DFT results

r2SCAN+rVV10 run on cubic thallium iodide finished: rigidity modulus = 10.8 GPa, Young's modulus E = 28.0 GPa, Poisson's ratio σ = 0.30, crystallographic density Dx = 7.50 g/cm^3, bulk modulus B = 23.5 GPa, universal anisotropy index A^U = 0.18 [measured: density 7.37 g/cm³ (high-temperature cubic, powder, 293 K, X-ray density, X-ray diffraction); TlI (Cmcm): bulk modulus 17.1 GPa]
r2SCAN run on rhombohedral RbScSSe (space group R3m, #160) finished: C13 = 26.38 GPa, C33 = 92.89 GPa, C44 = 29.94 GPa, Poisson's ratio (Voigt–Reuss–Hill average) = 0.241, longitudinal sound velocity vl (polycrystalline) = 4.768 km/s, polycrystalline transverse sound velocity = 2.784 km/s
r2SCAN run on orthorhombic Pt2GaAl3 (space group Pmc21, #26) finished: volume-specific absorption cross-section σ_abs/V of a small sphere in H₂O (400–700 nm) = 14 μm²/μm³, volume-specific absorption cross-section σ_abs/V of a small sphere in H₂O (700–1350 nm) = 6.5 μm²/μm³
r2SCAN run on tetragonal PdSn5As4 (space group I4/mmm, #139) finished: N(EF) with SOC = 0.42 per eV per atom
an independent-particle absorption spectrum (r2SCAN, shifted to HSE06's gap) run on rhombohedral Ba2Mg(BO3)2 (space group R-3m, #166), gap: HSE06, wavelength: 420, thickness: 500 finished: theoretical absorption onset offset E_onset − Eg = 0.60 eV, refractive index at 420 nm = 1.82, birefringence at a wavelength of 420 nm = 0.093
r2SCAN+rVV10 run on rhombohedral SrCa8Bi6 (space group R-3, #148) finished: energy above hull (E_hull) = 22 meV/atom, cohesive energy = 3.37 eV atom⁻¹, crystallographic density Dx = 5.12 g/cm^3, formation energy with SOC = -1.020 eV atom⁻¹
HSE06 run on YTi2O5 (space group Pmmn) finished: theoretical band-gap energy = 0.4 eV
HSE06 run on zinc-blende ZnSe (space group F-43m), vacancy of Se next to interstitial H finished: binding energy Eb (positive if bound) for Va_Se⁰ + H_i⁺¹ -> (Va_Se-H_i)⁺¹ = 2.16 eV, binding energy Eb (positive if bound) for Va_Se⁰ + H_i⁻¹ -> (Va_Se-H_i)⁻¹ = 1.54 eV